Computed values

HISS run on Zr6C2N3O [C2/m] finished: conventional cell volume (24 atoms) = 292.6 Å³, volume per atom = 12.19 Å³
PET-OMat-S (machine-learned potential) run on Co4B3 [C2/c] finished: unit cell volume (28 atoms) = 231.6 Å³
r²SCAN run on Co13Ge3 [Pm-3m] finished: unit cell volume = 180.6 Å³, number of formula units Z = 1
PET-MAD-S 1.6 (machine-learned potential) run on NaBrCl2 [R-3m] (remark: doubtful: it relaxed to a cell whose proportions differ from the given one's by over 8%) finished: volume of the conventional unit cell (hexagonal axes) = 317.5 Å³, number of atoms in the cell = 12
PBE run on AlBP2 [Pm] finished: volume of the conventional unit cell = 193.8 Å³, number of atoms in the cell = 12, volume per atom = 16.15 Å³
vdW-DF-cx run on Mg3ZnO4 [P4/mmm] finished: cell volume V = 77.65 Å³, number of formula units Z = 1
PET-OMat-S (machine-learned potential) run on KLi2CuS2 [P-6m2] finished: unit cell volume = 111.4 Å³, number of atoms in the cell = 6
WC run on BaSr2CdTe4 [P2/m] finished: volume of the conventional unit cell = 281.8 Å³, number of formula units Z = 1
PET-OMat-S (machine-learned potential) run on B1 silicon carbide finished: unit cell volume (Z = 4) = 66.92 Å³
r2SCAN+rVV10 run on CaLu2ZrSeS5 [P1] finished: volume of the unit cell = 247.6 Å³, number of atoms in the cell = 10
PBEsol run on Zn2GaNO2 [Cmc2_1] finished: volume of the conventional unit cell (24 atoms) = 280.2 Å³, volume per atom = 11.68 Å³
r2SCAN+D4 run on Li4H4SeSO10 [P1] finished: conventional cell volume (20 atoms) = 207.3 Å³
AM05 run on BiRuSc2O6 [R3] finished: unit cell volume (hexagonal axes, Z = 3) = 373.9 Å³, volume per atom = 12.46 Å³
PBEsol run on IrTeS2 [C2/m] finished: conventional cell volume (Z = 2) = 168.3 Å³, volume per atom = 21.04 Å³
r²SCAN run on ZnTaF6 [Immm] finished: cell volume V (Z = 2) = 255.3 Å³
PBEsol run on SrCaSnPbO6 [I-4] finished: unit cell volume (20 atoms) = 272.4 Å³
HSE06 run on YLu2TaO7 [Cmcm] finished: conventional cell volume (44 atoms) = 563.0 Å³
HSE06 run on Zr4PdAu [P4/mmm] finished: unit-cell volume (6 atoms) = 123.2 Å³
HSEsol run on Sc2TeS2 [Immm] finished: volume of the conventional unit cell (Z = 2) = 244.0 Å³
LDA run on Ra2LuBiO6 [Fm-3m] finished: unit-cell volume = 620.5 Å³, number of atoms in the cell = 40
PET-OMat-S (machine-learned potential) run on RbYbSe2 [P63/mmc] finished: unit cell volume (8 atoms) = 241.3 Å³
LAK run on BaMgAl3 [I-4m2] finished: cell volume (10 atoms) = 252.5 Å³
MEAM (force field) run on fcc silver finished: cell volume = 67.56 Å³, number of atoms in the cell = 4
r²SCAN run on Hf2Nb2Al3 [P6/mmm] finished: volume of the unit cell (Z = 1) = 125.0 Å³